DFT results

Task: estimate the HSE result for Ca1 O4 Si1 Zn1 (Cmcm, #63).
Answer: computed band gap 4.89 eV

Q: What does r²SCAN give for Ge7Si (P-4m2) (+2% uniaxial strain along [100], other dimensions held)?
A: The mean distance to the nearest neighbour is 2.447 Å, the shortest distance from Si to its first shell of neighbours is 2.422 Å and the longest distance from Si to its first shell of neighbours is 2.441 Å.

Q: What does r²SCAN give for Ni1 Pd1 Si1 (P4/nmm, #129)?
A: The density of states within about 0.4 eV of the Fermi level is 0.166 states/eV per atom.

Q: What does BEEF-vdW give for Ni1 Pd1 Sn1 (P4/nmm, #129)?
A: The volume is 16.7 Å³ per atom.

Q: What does r²SCAN give for Ge4 Ni2 Sr1 Y1 (Amm2, #38)?
A: The interband ε2 (0.5 eV) is 49, the interband ε2 (0.75 eV) is 31, the interband ε2 (1 eV) is 22, the interband ε2 (1.25 eV) is 16, the interband ε2 (1.5 eV) is 13 and the interband ε2 (2 eV) is 13.

Task: estimate the r²SCAN result for Au1 Ba2 In4 Pd1 (Amm2, #38).
Answer: elastic constant (C11) 77.4 GPa, elastic constant (C12) 42.9 GPa, elastic constant (C13) 26.2 GPa, elastic constant (C22) 83.9 GPa, elastic constant (C23) 35.6 GPa and elastic constant (C33) 53.1 GPa

Q: What does r²SCAN give for the 193Ir Mössbauer effect in Ir1 La1 Mg1 (P$\bar{6}$2m, #189)?
A: The mean isomer shift against Ir metal is 2.11 mm/s.

Q: What does r²SCAN give for a (211)-oriented surface of Pd4 Sb4 Sc1 V2 (I$\bar{4}$2m, #121)?
A: The surface energy is 1.10 J/m².